DFT results

Within RPBE, the (110) surface plane of MnAuHg in No. 99 (slab: large) is found to have an O adsorption energy (RPBE) of -0.15 eV.
BaMg(SO$_4$)$_2$ in No. 148 (at 300 K) was studied in r²SCAN, where its lattice thermal conductivity equals 2.6 W m⁻¹ K⁻¹, its lattice thermal conductivity without isotope scattering equals 2.6 W m⁻¹ K⁻¹, its phonon thermal conductivity for a grain size of 100 nm equals 2.1 W m⁻¹ K⁻¹, its thermal diffusivity α (lattice only) equals 1.2 mm²/s, its volumetric heat capacity at constant volume equals 2.14 MJ/(m³ K) and its heat-capacity-weighted anharmonic linewidth-to-frequency ratio in percent equals 2.3.
Within r²SCAN, Ba$_2$ScO$_3$F in No. 107 is found to have a highest lattice vibrational frequency of 680 cm^-1, a maximum longitudinal phonon frequency at the Gamma point of 601 cm^-1, an arithmetic mean of the phonon frequencies of 249 cm^-1, a Debye temperature from the mean lattice vibrational frequency of 478 K, a widest phononic band gap of 78 cm^-1 and an E$_{ZPE}$ of 46.4 meV/atom.
HfZr$_3$Sn$_2$C$_2$ in No. 156 was studied in r²SCAN, where its mean atoms-in-molecules (AIM) basin volume for Hf equals 13.8 Å^3, its mean atoms-in-molecules (AIM) basin volume for Zr equals 14.2 Å^3, its mean atoms-in-molecules (AIM) basin volume for Sn equals 28.5 Å^3 and its mean atoms-in-molecules (AIM) basin volume for C equals 14.8 Å^3.
K$_2$GePoO$_6$ in No. 146 was studied in r²SCAN, where its average volume per atom equals 15.1 Å³/atom.
GaAl$_3$PSb$_3$ in No. 6 was studied in r²SCAN, where its average volume per atom equals 26.9 Å³/atom.
Ru$_2$Si in contact with In$_2$AsP(110) was studied in r2SCAN with HSE06 band edges (remark: this method failed a lab check: a barrier's change between two contacts on one III–V crystal; this method failed a lab check: a barrier's change between two nitrides or other such compounds on Si or Ge), where its electron barrier height equals -0.16 eV and its hole barrier height equals 0.91 eV.
In$_2$SiS in No. 166 was studied in HSE, where its average DOS within approximately ±0.2 eV of the Fermi level equals 0.333 states/eV per atom and its ⟨v$_F$⟩ equals 9.374 10⁵ m/s.
Sr$_3$PbSe$_4$ in No. 47 was studied in r2SCAN+rVV10, where its effective hole mass parallel to b equals 0.21 mₑ, its hole effective mass along the c axis equals 1.1 mₑ and its m$_h$* along a equals 1.9 mₑ.
Within GGA-PBEsol, Ba2Te2SeS in P1 (remark: doubtful: the gap is so narrow that the bands may be inverted) is found to have a m$_e$* of 0.05 mₑ.
Within r²SCAN, K2AgPbF6 in P21/c is found to have a K 3p orbital occupancy per atom of 6.0, an occupied K 3p band center relative to the Fermi level of -12.35 eV, an Ag 4d orbital occupancy per atom of 9.6, an occupied Ag 4d band center relative to the Fermi level of -1.98 eV, a Pb 6s orbital occupancy per atom of 1.6 and an occupied Pb 6s band center relative to the Fermi level of -5.83 eV.
Ga$_3$Al$_{13}$ in No. 38 was studied in r²SCAN, where its abs. cross section per particle volume (small sphere in water, 400–700 nm) equals 2.3 μm²/μm³ and its abs. cross section per particle volume (small sphere in water, 700–1350 nm) equals 0.89 μm²/μm³.